{"formula": "SrCa2Pt9", "sg": "R-3m", "xc": "GGA-PBEsol", "volumetric mass density [g/cm^3]": 14.62, "average nearest-neighbour interatomic distance [angstrom]": 2.769, "cell length a [angstrom]": 5.374, "c lattice constant [angstrom]": 26.20, "average distance from the Pt site to the atoms in its nearest-neighbour shell [angstrom]": 2.688}
{"formula": "orthorhombic GaInPt", "sg": "#62", "xc": "r²SCAN", "formation energy [eV atom⁻¹]": -0.6}
{"formula": "tetragonal LiS2TlZn", "sg": "#119", "xc": "r²SCAN", "m_e* [m_0]": 0.31}
{"formula": "monoclinic AlCrGeSe5", "sg": "#14", "xc": "r2SCAN+rVV10", "volumetric mass density [g/cm^3]": 4.13, "formation energy ΔE_cp relative to the most competing phases [meV/atom]": 37, "energy of cohesion [eV atom⁻¹]": 3.79}